Computed values

Task: estimate the HSE06 hybrid DFT result for PdCoLaP₂(110) surface (P4/nmm) (6.2 Å film) (remark: doubtful: it includes the strain energy of another functional's geometry).
Answer: surface energy γ 1.38 J/m^2